First-principles data

lithium iodate (LiIO₃) (space group P4₂/n) by DFT-r2SCAN -> constant-volume specific heat capacity at 298 K 0.515 J g⁻¹ K⁻¹
Pd5 Sn7 (space group I4mm), -4.5% uniaxial strain along [100] by DFT-HSE06 -> calculated bandgap energy 0.00 eV